Computed values

trigonal Mg2CdO3 (P-3m1); LDA; conventional cell volume (Z = 1): 61.99 Å³; volume per atom: 10.33 Å³
tetragonal AgAuLiPO4 (I-4); r2SCAN; conventional cell volume (Z = 2): 196.9 Å³; volume per atom: 12.31 Å³
orthorhombic Pb3HgSn2Te6 (Amm2); MS-PBEl; conventional cell volume (Z = 2): 780.7 Å³
tetragonal Hf2Cu2SnSiP2 (P-4m2); r2SCAN; conventional cell volume: 128.2 Å³; number of formula units Z: 1
tetragonal W3Ru4Ti (I4/mmm); HSE06; conventional cell volume: 234.3 Å³; number of atoms in the cell: 16; volume per atom: 14.64 Å³
SiSn (P63mc); PBEsol; conventional cell volume (4 atoms): 107.4 Å³
trigonal ScAl4BN6 (P3m1); PET-OMat-S (machine-learned potential); conventional cell volume: 126.4 Å³; number of formula units Z: 1
B2 TlY; PBEsol; conventional cell volume: 52.20 Å³; number of atoms in the cell: 2